Calculated properties

PET-OMat-S (machine-learned potential) run on rock-salt ZrN in Fm-3m, -1.5% biaxial strain in the (001) plane finished: lowest optical phonon at the zone centre (negative if imaginary) = 447.1 cm⁻¹